La$_{3}$Ga$_{2}$Al$_{3}$ [Cmcm] by r2SCAN -> electronic density of states at the Fermi level N(E$_{F}$) 0.60 per eV per atom
SrY$_{5}$Se$_{6}$ [C2/m] by r2SCAN+rVV10 -> electronic density of states at the Fermi level N(E$_{F}$) 0.44 per eV per atom
Mg$_{9}$Ag$_{11}$In$_{4}$ [Cmmm] by r2SCAN -> electronic density of states at the Fermi level N(E$_{F}$) 0.24 per eV per atom
FeRu5 [Amm2] by r2SCAN -> electronic density of states at the Fermi level N(E$_{F}$) 0.74 per eV per atom
Sc$_{6}$PtCu$_{5}$ [Cmmm] by r2SCAN -> electronic density of states at the Fermi level N(E$_{F}$) 0.60 per eV per atom
Ba2Rh4InSn [P-3m1] by r2SCAN -> electronic density of states at the Fermi level N(E$_{F}$) 0.42 per eV per atom
Sc$_{2}$NiSn$_{2}$ [C2/m] by r2SCAN -> electronic density of states at the Fermi level N(E$_{F}$) 0.77 per eV per atom
orthorhombic perovskite CaCoO3 [Pnma] by r2SCAN+U -> electronic density of states at the Fermi level N(E$_{F}$) 0.036 per eV per atom
La$_{3}$Ta$_{2}$As$_{2}$N$_{4}$ [I4/mmm] by r2SCAN -> electronic density of states at the Fermi level N(E$_{F}$) 0.13 per eV per atom
La$_{2}$Pd$_{2}$In [P4/mbm] by r2SCAN -> electronic density of states at the Fermi level N(E$_{F}$) 0.62 per eV per atom
NiCaP2 [I-4m2, #119] by r2SCAN -> electronic density of states at the Fermi level N(E$_{F}$) 0.52 per eV per atom
Sr$_{2}$Pd$_{4}$Sn$_{3}$ [Cmce] by r2SCAN -> electronic density of states at the Fermi level N(E$_{F}$) 0.43 per eV per atom
Nb$_{5}$Ga$_{3}$ [I4/mcm] by r2SCAN -> electronic density of states at the Fermi level N(E$_{F}$) 0.52 per eV per atom
Bi$_{3}$SbTe$_{2}$ [C2/c] by r2SCAN+rVV10 -> electronic density of states at the Fermi level N(E$_{F}$) 0.64 per eV per atom
Y$_{2}$VPt$_{9}$ [P4/mmm] by r2SCAN -> electronic density of states at the Fermi level N(E$_{F}$) 0.66 per eV per atom
Ba$_{2}$AgAuBi$_{2}$ [P$\bar{6}$m2] by r2SCAN+rVV10 -> electronic density of states at the Fermi level N(E$_{F}$) 0.031 per eV per atom